When a crystalline Ag gate on Al2O3, with 4.5 O/nm² at the interface is calculated with DFT-r2SCAN (remark: a learned potential made the glass; this method failed its lab check), the effective work function is 5.735 eV.
We ran DFT-r2SCAN on a crystalline Hf gate on ZrO2, with 7 O/nm² at the interface (remark: a learned potential made the glass; this method failed its lab check) and found that its effective work function is 3.388 eV.